Calculated properties

Formula; Space group; Method; Remark; Result
Fe₃GaN; Pm3̄m; PET-OMat-S (machine-learned potential); -; "cell volume (5 atoms) 51.35 Å³; volume per atom 10.27 Å³"
Zr₂PtZn; Fm3̄m; r²SCAN; -; "cell volume 297.9 Å³; number of atoms in the cell 16"
BaMg₂Te₂S; Imm2; HSE06; -; "cell volume 354.2 Å³; number of formula units Z 2; volume per atom 29.52 Å³"
TiNbGaC; Pm; PET-MAD-S 1.6 (machine-learned potential); -; "cell volume 111.5 Å³; number of formula units Z 2"
NiCoRuSi₂; Pmma; PBEsol; -; "cell volume 122.8 Å³; number of formula units Z 2"
K₃NaSn₃Se₈; P4/nbm; revPBE; -; cell volume (Z = 2) 1059 Å³
Nb2TiTa2C5; R3m; SevenNet-l3i5 (machine-learned potential); -; cell volume (hexagonal axes, 30 atoms) 333.7 Å³
AlB2-type ZrB₂; -; PET-MAD-S 1.6 (machine-learned potential); -; cell volume (3 atoms) 30.79 Å³
Pd₂CuSn₂; P3̄m1; BEEF-vdW; -; "cell volume 98.04 Å³; number of formula units Z 1"
TlBiS₂; R3̄m; r2SCANh; -; "cell volume (hexagonal axes) 327.0 Å³; number of atoms in the cell 12"
HgBe₂Te₃; Cmc2₁; r2SCAN+rVV10; -; cell volume (Z = 4) 620.6 Å³
Fe₂Be; I4/mcm; r²SCAN; -; "cell volume 122.4 Å³; number of atoms in the cell 12"
YCuRh2C; P4/mmm; r²SCAN; -; "cell volume 70.86 Å³; number of formula units Z 1"
In4Al2N5P; Cm; PBEsol; -; "cell volume 360.6 Å³; number of formula units Z 2"
CoB; Pnma; PBEsol; -; "cell volume 60.14 Å³; number of atoms in the cell 8; volume per atom 7.518 Å³"
C₁₀H₈P₃O₆V; C2; r2SCAN+D3(BJ); -; "cell volume 649.5 Å³; number of formula units Z 2"
Rb₅Li₆B₁₁O₂₂; C2; optB86b-vdW; -; "cell volume 1092 Å³; number of atoms in the cell 88; volume per atom 12.41 Å³"
BaSr₄O₅; C2/m; r²SCAN; -; "cell volume 359.8 Å³; number of formula units Z 2"
Ga2AsSb; P3m1; PBEsol; -; "cell volume 104.1 Å³; number of formula units Z 1; volume per atom 26.02 Å³"
BaAu₂SnSe₄; I222; PET-MAD-S 1.6 (machine-learned potential); -; "cell volume 467.2 Å³; number of formula units Z 2"
NiAuAg₆In₄; Cm; PET-OMat-S (machine-learned potential); -; "cell volume 450.5 Å³; number of atoms in the cell 24; volume per atom 18.77 Å³"
Li₂PdH₂; I4/mmm; r²SCAN; -; "cell volume (10 atoms) 97.90 Å³; volume per atom 9.790 Å³"
Hf₅Fe₄Ge; P4/mmm; r²SCAN; doubtful: the cells may be in different spin or electronic states, so their differences needn't come from the stated change; cell volume (Z = 1) 159.5 Å³
Zr7RhInSn; P4/mmm; PBEsol; -; cell volume (20 atoms) 411.8 Å³